Within r²SCAN+rVV10, Zn(0001)/N-ended δ-MoN-structured MoN(11$\bar{2}$0) is found to have a work of separation of 0.74 J/m², a work of adhesion (at most twice the metal's surface energy) of 0.74 J/m², a contact angle of 73 degrees and a spacing of 2.02 Å.
cubic YB$_{12}$(100) on scheelite-type CaZnF$_4$(001) was studied in r²SCAN+rVV10 (remark: this method failed a lab check: work of separation), where its work of separation equals 1.09 J/m².
Within r²SCAN+rVV10, tetragonal BaWO$_4$(001) on hexagonal K$_3$As(10$\bar{1}$1) is found to have a work of separation of 0.41 J/m², a shortest distance across of 2.58 Å and an interface dipole of 0.78 eV.
cubic Si(110) on rhombohedral PrAlO$_3$(10$\bar{1}$4) was studied in r²SCAN+rVV10, where its work of separation equals 1.90 J/m², its shortest distance across equals 1.76 Å and its interface dipole equals 1.61 eV.
cubic RhSi(100) on monoclinic Bi$_2$Se$_3$O$_{10}$(110) was studied in r²SCAN+rVV10 (remark: this method failed a lab check: work of separation), where its work of separation equals 0.591 J/m².
hexagonal Ti$_2$AlC(0001) on fcc Au(111) was studied in r²SCAN+rVV10, where its work of separation equals 4.27 J/m², its shortest distance across equals 2.65 Å and its contact potential equals -0.427 eV.
Within r²SCAN+rVV10, cubic ZnS(110) on cubic SrTiO$_3$(110), fit 4 is found to have a work of separation of 0.546 J/m², a shortest distance across of 2.00 Å and an interface dipole of 1.11 eV.
Within r²SCAN+rVV10, P63mc GaN(10-10) on P-3m1 La2O2Se(01-11) is found to have a work of separation of 1.04 J/m², a shortest distance across of 1.86 Å and an interface dipole of 0.62 eV.
Within r²SCAN+rVV10, R-3m PtCoO2(0001) on R-3m Ba3V2O8(0001) (remark: this method failed a lab check: work of separation) is found to have a work of separation of 1.33 J/m².
Within r²SCAN+rVV10, TaN(10$\bar{1}$0) (P$\bar{6}$m2) on monoclinic ZrO$_2$(11$\bar{1}$), fit 2 (remark: this method failed a lab check: work of separation) is found to have a work of separation of 1.30 J/m².
ferroelectric orthorhombic HfO$_2$(110) on brownmillerite-type Ca$_2$Al$_2$O$_5$(010) was studied in r²SCAN+rVV10, where its work of separation equals 2.29 J/m², its shortest distance across equals 1.80 Å and its interface dipole equals -0.47 eV.
I4/mmm TaNi2(001) on P63/mmc MoS2(0001) was studied in r²SCAN+rVV10 (remark: this method failed a lab check: work of separation), where its work of separation equals 1.44 J/m².